Within r2SCAN linear response, Monte Carlo, Cu3Au-type MnPt3 (transition: Curie) is found to have a TC (linear response) of 330 K. As measured, MnPt3 (Pm-3m) has a Curie temperature of 395 K (Cu3Au type, atomically ordered).